| crystal | space group | case | theory | remark | formation energy per atom [eV atom⁻¹] | measured |
|---|---|---|---|---|---|---|
| Cd2Sr3 | P4/mbm | - | r²SCAN | - | -0.27 | - |
| cubic BiNa3 | - | - | r²SCAN | doubtful: it includes the strain energy of another functional's geometry | -0.50 | BiNa3 (P63/mmc): formation enthalpy -190.5 kJ/mol |
| TaHfC2 | P4/mmm | superlattice with 1/1 periodicity | GGA-PBEsol | - | -0.86 | - |
| Li3Fe2O5 | P1 | - | r2SCAN+U | - | -1.82 | - |
| Hg2LaNaF8 | I422 | - | r²SCAN | - | -2.78 | - |
| PdRb2I5Br | P42_12 | - | r2SCAN+rVV10 | - | -0.93 | - |
| AlScYN3 | P3m1 | - | PET-OMAD-S (machine-learned potential) | - | -1.64 | - |
| K2Ti2O3S2 | C2/m | - | r2SCAN+rVV10 | - | -2.44 | - |
| Hg4TeS3 | P-43m | - | LDA | - | -0.23 | - |
| PdMn2NiAc4O12 | R-3 | - | r2SCAN+U | - | -2.73 | - |
| Pd3CuH2 | R-3m | - | r²SCAN | - | -0.06 | - |
| WVGe4 | P4/mmm | - | MACE-MPA-0 (machine-learned potential) | - | -0.04 | - |
| Cd2TeSe | Cm | - | GGA-PBEsol | - | -0.45 | - |
| Pd7Li4Ge6 | Im-3m | - | r²SCAN | - | -0.51 | - |
| tetragonal BiLaOS2 | - | - | r²SCAN | - | -1.96 | - |
| TiNbAl2 | I4/mmm | - | r²SCAN | - | -0.45 | - |